## CrWMo₂C₂N₂ (P-3m1)
PBEsol+DMFT results
electronic specific heat coefficient: 7.624 mJ/(mol K²)

## RuNi₄ (R-3m)
PBEsol+DMFT results
electronic specific heat coefficient: 45.555 mJ/(mol K²)

## Ti₂WCN₂ (I4mm), at 8 GPa
PBEsol+DMFT results
electronic specific heat coefficient: 5.958 mJ/(mol K²)

## TiW3 (Immm), (010) surface, 6.6 Å film
PBEsol+DMFT results
electronic specific heat coefficient: 10.804 mJ/(mol K²)

## Pt₄Pd₄Zn(110) slab (I4/mmm), t_film = 5.8 Å
PBEsol+DMFT results
electronic specific heat coefficient: 21.285 mJ/(mol K²)

## ScNbP (Pnma), (010) surface, 3.5 Å film
PBEsol+DMFT results
electronic specific heat coefficient: 6.999 mJ/(mol K²)

## SrIrNiZn (R3m)
PBEsol+DMFT results
electronic specific heat coefficient: 7.280 mJ/(mol K²)

## Ni4S (I-42m), on the lattice of Pd4S
PBEsol+DMFT results
electronic specific heat coefficient: 116.90 mJ/(mol K²)

## Pt₃PdTe₈ (R-3m)
PBEsol+DMFT results
electronic specific heat coefficient: 8.88 mJ/(mol K²)

## NbMn₈Fe₃ (P3m1)
PBEsol+DMFT results
electronic specific heat coefficient: 51.97 mJ/(mol K²)

## CoAl₅ (P-62m)
PBEsol+DMFT results
electronic specific heat coefficient: 12.498 mJ/(mol K²)

## BaCrNiAs₂ (I-4m2), at 16 GPa
PBEsol+DMFT results
electronic specific heat coefficient: 21.665 mJ/(mol K²)

## SrCaIrRh₃ (R3m), (11-20) plane strained biaxially by +3%
PBEsol+DMFT results
electronic specific heat coefficient: 22.494 mJ/(mol K²)

## HfTiFe₄Al₂ (P4/nmm), superlattice, 2/2 stacking
PBEsol+DMFT results
electronic specific heat coefficient: 46.008 mJ/(mol K²)

## CaAlNbIr₂ (I-4m2)
PBEsol+DMFT results
electronic specific heat coefficient: 9.865 mJ/(mol K²)

## Co₂Ge (Pnma)
PBEsol+DMFT results
electronic specific heat coefficient: 20.688 mJ/(mol K²)